Calculated properties

Task: estimate the PBEsol+SOC result for FeNiAs (space group P-62m, #189) (magnetic configuration: parallel).
Answer: magnetization M 0.45 Bohr magnetons per atom

Experiment gives Fe2O3 (α (hematite), R-3c) at ambient pressure a saturation moment per atom of 0.002 μB (in a saturating field, along perpendicular to [111], weak ferromagnetic moment of canted antiferromagnet).
Q: What does HLE17 give for hematite (Fe2O3) (at 2.5 gigapascals) (remark: doubtful: the result may owe much to the strain of another method's geometry)?
A: The magnetization M is 1.98 Bohr magnetons per atom.

Task: estimate the DFT-r2SCAN result for Ba2Fe2O5 (space group P4/mmm, #123) (magnetic configuration: parallel).
Answer: magnetization M 1.04 Bohr magnetons per atom

Q: What does DFT-r2SCAN give for C14 TaCo2 (space group P6_3/mmc, #194)?
A: The magnetization M is 1.06 Bohr magnetons per atom.